Simulation summary

According to r2SCAN+rVV10, PO<sub>2</sub> (space group Cm, No. 8) has a V/N of 12.4 A^3/atom. At the r2SCAN level, TiVO<sub>3</sub> (space group R3c, No. 161) shows a ρ<sub>calc</sub> of 4.77 g/cm^3 and a cohesion energy of 6.56 eV atom⁻¹. At the r2SCAN level, TiBeB<sub>4</sub> (space group P6/mmm, No. 191) shows a ρ<sub>calc</sub> of 3.48 g/cm^3, an E<sub>hull</sub> (compound itself excluded from the hull) of 223 meV/atom and a total DOS at the Fermi energy of 0.14 per eV per atom. According to RPBE, MgSnP (space group P4/nmm) (remark: doubtful: it includes the strain energy of another functional's geometry) has a formation energy per atom of -0.21 eV atom⁻¹.